Calculated properties

An interstitial H atom (H_i) in La4Si2O7S3 (I41/amd, #141) (defect formation energy minimized over growth conditions) was studied in r2SCAN with HSE06 band edges, where its defect formation energy ΔHD,q (q = +1, EF = EV) equals -0.77 eV and its defect formation energy ΔHD,q (q = -1, EF = EV) equals 4.25 eV. Within r2SCAN, Sr2NbO3N (Cmcm) is found to have an energy above the convex hull of 0.0 meV per atom, an atomization energy per atom of 6.03 eV atom⁻¹ and a ρ_calc of 5.29 g/cm^3. Within r2SCAN+rVV10, non-crystalline Se64Si31Te5 (remark: a learned potential made the glass) is found to have a density d of 3.36 g/cm^3. Ba4Bi3NiO12 (Im-3m, #229) was studied in r2SCAN+U, where its DOS at EF with SOC equals 0.08 per eV per atom. Within PBEsol, Ga3AsSb2 (F222, #22) is found to have a mean atomic volume of 21.4 Å3/atom. Electrons in SrB6 (Pm-3m) was studied in r2SCAN+SOC (remark: The undoped crystal's own electrons and holes change the coefficient by 10 μV/K or more up to 10¹⁹ per cm³ at 300 K, up to 10²⁰ at 600 K and up to 10²⁰ at 900 K, and the second set's often at heavier doping and lower temperature too. Those values, of which some even have their sign reversed, hang on the gap, and on giving electrons and holes the same relaxation time. r2SCAN usually makes a gap too narrow. HSE06 gives these bands a gap of 0.41 eV), where its (S²σ/τ)_max at room temperature equals 6.4 ×10¹⁰ W/(m K² s), its (S²σ/τ)_max at T = 600 K equals 17 ×10¹⁰ W/(m K² s) and its (S²σ/τ)_max at T = 900 K equals 31 ×10¹⁰ W/(m K² s). Within r2SCAN+SOC, p-type transport in Ba2P2S6 (P21/c, #14) is found to have a (S²σ/τ)_max at room temperature of 14 ×10¹⁰ W/(m K² s), a (S²σ/τ)_max at T = 600 K of 20 ×10¹⁰ W/(m K² s) and a (S²σ/τ)_max at T = 900 K of 23 ×10¹⁰ W/(m K² s). Within PBEsol, Ba2GeSiN4 (I-4, #82) is found to have a bulk modulus of 126 GPa.